First-principles data

KBa5Po(BO3)3 in I4/mcm, no. 140; r2SCAN, harmonic; lowest optical phonon at Γ (negative if imaginary) by r2SCAN: 37 cm⁻¹; highest phonon at Γ without the LO shift by r2SCAN: 1293 cm⁻¹; lowest phonon among the waves that double the cell (negative if imaginary) by r2SCAN: 38 cm⁻¹; most imaginary phonon (negative, or 0 if there is none) by r2SCAN: 0 cm⁻¹; top of the phonon spectrum by r2SCAN: 1315 cm⁻¹; mean phonon frequency by r2SCAN: 367 cm⁻¹